r2SCAN+rVV10 run on rhombohedral ordered Mg0.5Cd0.5Se0.5S0.5 in R3m finished: mn* parallel to the (001) plane = 0.18 mₑ, electron effective mass along c = 0.20 mₑ
DFT-r2SCAN run on Ca2NF in Fd-3m finished: wavenumber ν̃ of the most intense IR line = 360 cm-1, infrared intensity IIR of the strongest IR-active phonon = 1886 km/mol, total IR intensity = 2865 km/mol, highest polar longitudinal optical phonon frequency = 568 cm-1
r2SCAN+rVV10 run on trigonal PdRb6Cs2 in P-3m1 (remark: the magnetic order is undecided) finished: maximum magnetic moment on an individual atom = 0.03 μB, μ0M = 0.01 T, absolute DOS spin polarization at EF = 4 %
DFT-r2SCAN run on tetragonal Cu4Nb5Ge4 in I4/m finished: unsigned quadrupole coupling constant (QCC) of Ge = 10.6 MHz, highest nuclear quadrupole resonance frequency of germanium = 1.74 MHz
DFT-r2SCAN run on Ti3ZnO in Cmcm, neutral O vacancy, O-rich finished: ΔEf = 6.30 eV
r2SCAN with spin–orbit coupling run on hexagonal Ca5P3F in P63/mcm finished: intrinsic thermopower at 600 K = 636 μV K⁻¹, intrinsic thermopower at 900 K = 426 μV K⁻¹
r2SCAN+rVV10 run on hexagonal NbRb6P4 in P63mc finished: resistivity–mean free path product along the worst axis = 151 ×10⁻¹⁶ Ω m², current spin polarization = -99 %
r2SCAN+rVV10 run on monoclinic Co7V3 in C2/m, (100)-oriented surface, 12.4 Å film (remark: doubtful) finished: density of states N(E) averaged over approximately EF ± 0.2 eV = 0.682 states/eV per atom, degree of spin polarisation around EF = -54.44 %, largest single-site spin moment (m_max) = 1.861 μB
DFT-r2SCAN run on tetragonal ZnNi2HfSb2 in I-42d finished: main component Vzz of the EFG tensor at Hf = 0.59 ×10²¹ V/m², Hf-site field-gradient asymmetry parameter = 0.00, unsigned quadrupole coupling constant (QCC) of Hf = 48.2 MHz, highest nuclear quadrupole resonance frequency of hafnium = 10.3 MHz, main component Vzz of the EFG tensor at Ni = -0.87 ×10²¹ V/m², Ni-site field-gradient asymmetry parameter = 0.83
r2SCAN+rVV10 run on cubic AlGe2S4 in Fd-3m finished: modulus of rigidity (G) = 19 GPa, Young's modulus = 52 GPa
r2SCAN+rVV10 run on monoclinic HgCu2GeTe2Se2 in C2 finished: number of 3d electrons per copper atom in filled states = 9.8, occupied Cu 3d band centre relative to EF = -2.37 eV, number of 5d electrons per mercury atom in filled states = 10, occupied Hg 5d band centre relative to EF = -7.45 eV, number of 4s electrons per germanium atom in filled states = 1.4, occupied Ge 4s band centre relative to EF = -9.87 eV
r2SCAN with spin–orbit coupling run on rhombohedral Ni9Sc2Ba in R-3m finished: orbital magnetic moment of barium with spins along c = -0.003 μB, orbital magnetic moment of scandium with spins along c = -0.002 μB, barium orbital moment m_orb for S ∥ a = 0.000 μB, scandium orbital moment m_orb for S ∥ a = -0.002 μB
r2SCAN+rVV10 run on trigonal Sn4Se4Br in P-3m1 finished: bulk modulus B0 = 36 GPa
DFT-r2SCAN run on orthorhombic Zn2RhSr in Cmcm (remark: metallic, and in good metals electrons carry most of the heat) finished: Pugh's ratio B/G = 2.32, longitudinal wave speed cL = 3.62 km s⁻¹, shear-wave speed cs = 1.89 km s⁻¹, vm = 2.12 km s⁻¹, Debye temperature TD = 228 K, lower limit of lattice thermal conductivity = 0.54 W/mK
r2SCAN+U run on orthorhombic Tc2Co2MgO8 in Imm2 finished: heat of formation = -1.67 eV atom⁻¹
r2SCAN+rVV10 run on Sr4SbAsBr2 in P2/m finished: E_hull = 35 meV per atom, E_coh per atom = 3.84 eV atom⁻¹, volumetric mass density = 4.27 g cm⁻³, heat of formation with spin-orbit effects included = -1.763 eV atom⁻¹
DFT (LDA) run on rhombohedral Cu2Co5 in R-3m finished: calculated energy gap = 0.00 eV
r2SCAN with spin–orbit coupling run on monoclinic V2ZnSrO7 in P21/c finished: valence-band spin splitting = 0.00 meV, coefficient α of the SOC-induced valence-band spin splitting = 0.00 eV Å, conduction-band spin splitting = 0.00 meV, k-linear conduction-band spin-splitting coefficient = 0.00 eV Å
r2SCAN with spin–orbit coupling run on trigonal Rb3ErP2O8 in P-3m1, n-type carriers finished: maximum S²σ/τ at 300 K = 2.8 ×10¹⁰ W/(m K² s), maximum S²σ/τ at 600 K = 7.7 ×10¹⁰ W/(m K² s), maximum S²σ/τ at 900 K = 14 ×10¹⁰ W/(m K² s)
DFT-r2SCAN run on InCr5Se8 in Cm, (40-1) surface, ending in 2 Se over Cr and CrSe, from the bulk band edges finished: E_vac − E_CBM = 4.99 eV
r2SCAN shifted to the HSE06 gap run on monoclinic AgCe2Li3Se6 in C2/m finished: refractive index na at 589 nm = 2.17, refractive index at 589 nm for light polarized along b = 2.29, refractive index at 589 nm normal to the ab plane = 2.98
r2SCAN with HSE06 band edges run on stannite InZn2CuS4, In on the Zn site, in the growth that favours it most finished: defect formation energy with EF halfway between the VBM and CBM = 0.11 eV
r2SCAN+rVV10 run on tetragonal Hf6CsSi10Te2 in P-4m2 finished: modulus of rigidity (G) = 69 GPa, Young's modulus = 168 GPa
DFT-r2SCAN run on Cs2TlPb2F7 in C2/m finished: V/N = 22.9 Å^3/atom
DFT-r2SCAN run on monoclinic Y4GePSe2 in P2/m finished: elastic constant C11 = 149 GPa, elastic constant C12 = 39.8 GPa, elastic constant C13 = 49.8 GPa, elastic constant C22 = 149 GPa, elastic constant C23 = 50.5 GPa, elastic constant C33 = 131 GPa
DFT-r2SCAN run on monoclinic Ti3Se4 in C2/m, single silicon impurity atom (remark: it replaces Se) finished: E_sol at the solubility limit = 1.31 eV, misfit volume ΔV = -4.9 Å³ per solute atom
DFT-r2SCAN run on Ba3PtAu in Cmmm finished: electronic density of states N(EF) with SO coupling = 0.69 per eV per atom
PBEsol+DMFT run on orthorhombic Zn3V in Fmmm finished: long-time d-shell moment in the paramagnet (maximum over sites) = 2.703 μB, largest instantaneous d-shell magnetic moment = 3.167 μB
BEEF-vdW run on rhombohedral CrF3 in R-3c finished: spin moment per Cr atom = 2.40 μB [experiment: ordered moment = 3 μB (for Cr, 4.2 K)]
DFT-r2SCAN run on monoclinic CrMn2Tl3Se6 in C2/m finished: Fermi-level DOS projected onto Tl 6s orbitals (per eV per Tl atom) = 0.083, Fermi-level DOS projected onto Tl 6p orbitals (per eV per Tl atom) = 0.12, Fermi-level DOS projected onto Mn 3d orbitals (per eV per Mn atom) = 0.37, Fermi-level DOS projected onto Cr 3d orbitals (per eV per Cr atom) = 0.25, Fermi-level DOS projected onto Se 4p orbitals (per eV per Se atom) = 0.44
r2SCAN+rVV10 run on orthorhombic NH6O2F in Pnma finished: unsigned quadrupole coupling constant (QCC) of O = 17.5 MHz, highest nuclear quadrupole resonance frequency of oxygen = 4.89 MHz, main component Vzz of the EFG tensor at F = 2.91 ×10²¹ V/m², F-site field-gradient asymmetry parameter = 0.38
PBEsol+D3 run on trigonal Bi2Mg2Ca in P-3m1, -0.75% biaxial strain in the (0001) plane finished: calculated energy gap = 0.65 eV